Simulation summary

Ag2BeSiSe4 (I-4), Se vacancy, in the growth that favours it most
functional: r2SCAN with HSE06 band edges
formation energy (charge +2, Fermi level at VBM): 0.72 eV
formation energy (charge +1, Fermi level at VBM): 1.61 eV
formation energy (charge 0, Fermi level at VBM): 1.82 eV
formation energy (charge -1, Fermi level at VBM): 3.85 eV
formation energy (charge -2, Fermi level at VBM): 6.13 eV

SSe$_9$Sn$_3$Ti$_2$ (P1), neutral $\mathrm{V_{Sn}}$ defect (site 2 of 3), cell size N$_{atoms}$ = 30
functional: HSE06+D3(BJ)
near-Fermi-level density of states (DOS, window half-width ≈ 0.4 eV): 0.234 states/eV per atom

BiInO$_6$Sr$_2$ (P2$_1$/c)
functional: r2SCAN meta-GGA
B$_0$: 134 GPa

CuZn(SO4)2 (P21/c)
functional: r2SCAN meta-GGA
remark: without LO-TO splitting
highest-frequency Γ mode without LO–TO splitting: 1202 cm⁻¹

Ta6MnCo9Si2 (P-3m1), double counting: fixed, bands: pbesol, kelvin: 600
functional: PBEsol+DMFT at 600 K with a fixed double counting
magnetic-ion contribution to the states at the poorer edge of the DMFT gap (0 if there is no gap or a wide band sets it): 0.00 %

interface of Al$_x$Ga$_{1-x}$N (x = 0.375) with Al$_x$Ga$_{1-x}$N (x = 0.1875), pseudomorphic on GaN(0001)
functional: HSE06 + spin-orbit coupling
remark: this method failed a lab check: barrier for holes
VBO (Al$_{0.375}$Ga$_{0.625}$N − Al$_{0.1875}$Ga$_{0.8125}$N): -0.089 eV

Bi$_2$SbSe$_4$ (C2/m)
functional: r2SCAN+rVV10
average interband ε₂ between 800 and 2500 nm: 12

Li2PbThCl8 (P-1)
functional: r2SCAN shifted to the HSE06 gap + spin-orbit coupling
RI at 589 nm (vibration direction 32° from b): 1.79
refractive index at 589 nm in a direction 50° from the a axis: 1.87
refractive index (589 nm, 37° from c): 1.88